Simulation summary

[rVV10] rhombohedral ZnSnSe2 [R3m]: elastic stiffness constant C13 = 13.38 GPa, elastic stiffness constant C33 = 33.96 GPa, elastic stiffness constant C44 = 7.37 GPa, Hill-averaged Poisson ratio = 0.297
[r2SCAN+U] rhombohedral FeYbF6 [R-3]: mh* (ab plane) = 17 mₑ, hole mass parallel to the c-axis = 16 mₑ